Computed values

Within r2SCAN, tetragonal Sc2CoIn in P4/mmm, tetragonal is found to have an average QTAIM charge of Sc of 1.41 e, an average QTAIM charge of Co of -1.63 e and an average QTAIM charge of In of -1.18 e.
Within r2SCAN, tetragonal La2Pd4InP3 in P-4m2, tetragonal is found to have an average QTAIM charge of La of 1.63 e, an average QTAIM charge of Pd of -0.46 e, an average QTAIM charge of In of 0.51 e and an average QTAIM charge of P of -0.64 e.
Within r2SCAN+U, Zn3Cr4(PO4)6 in P-1 is found to have an average QTAIM charge of Zn of 1.45 e, an average QTAIM charge of Cr of 1.99 e, an average QTAIM charge of P of 3.89 e and an average QTAIM charge of O of -1.49 e.
Y3Rh3Si2 in Pnma was studied in r2SCAN, where its average QTAIM charge of Y equals 1.67 e, its average QTAIM charge of Rh equals -1.58 e and its average QTAIM charge of Si equals -0.13 e.
Within r2SCAN, orthorhombic Cs2HPO3 in Pnma, orthorhombic is found to have an average QTAIM charge of Cs of 0.88 e, an average QTAIM charge of H of -0.65 e, an average QTAIM charge of P of 3.64 e and an average QTAIM charge of O of -1.59 e.
Within r2SCAN, monoclinic Na2Ca3BiO6 in C2/m, monoclinic is found to have an average QTAIM charge of Na of 0.86 e, an average QTAIM charge of Ca of 1.54 e, an average QTAIM charge of Bi of 2.01 e and an average QTAIM charge of O of -1.39 e.
rhombohedral Y8C3S in R-3m, rhombohedral was studied in r2SCAN+rVV10, where its average QTAIM charge of Y equals 1.22 e, its average QTAIM charge of C equals -2.45 e and its average QTAIM charge of S equals -1.82 e.
La3GaSi in P21/m was studied in r2SCAN, where its average QTAIM charge of La equals 1.03 e, its average QTAIM charge of Ga equals -1.39 e and its average QTAIM charge of Si equals -1.69 e.
Within r2SCAN, cubic Ta3Co in Pm-3n, cubic is found to have an average QTAIM charge of Ta of 0.40 e and an average QTAIM charge of Co of -1.19 e.
Within r2SCAN, tetragonal Ca2MgAg2 in P4/mbm, tetragonal is found to have an average QTAIM charge of Ca of 1.35 e, an average QTAIM charge of Mg of 0.69 e and an average QTAIM charge of Ag of -1.69 e.
Within r2SCAN, orthorhombic MgPdSn in Pnma, orthorhombic is found to have an average QTAIM charge of Mg of 1.58 e, an average QTAIM charge of Pd of -1.22 e and an average QTAIM charge of Sn of -0.36 e.
orthorhombic SiCl2 in Pnma, orthorhombic was studied in r2SCAN+rVV10, where its average QTAIM charge of Si equals 1.51 e and its average QTAIM charge of Cl equals -0.75 e.